Task: estimate the r2SCAN+rVV10 result for KHf2GeTe2 (P6_3/mmc, #194) (face: (0 0 1)).
Answer: share of the equilibrium shape on {0001} 34 %